crystal; experiment; theory; a-axis length [angstrom]
rock-salt cerium nitride; a = 5.02 Å (NaCl type); vdW-DF2; 5.224